First-principles data

chalcopyrite ZnSnP2 (I-42d) (-1% biaxial strain in the (001) plane) was studied in HSE, where its onset of the high-absorption region (α ≥ 10/μm) equals 2.681 eV, its reflectivity at 589 nm equals 29.39 %, its real refractive index (589 nm) equals 3.364, its extinction coefficient κ (λ = 589 nm) equals 0.109, its real refractive index (193 nm) equals 1.975 and its extinction coefficient κ (λ = 193 nm) equals 2.779.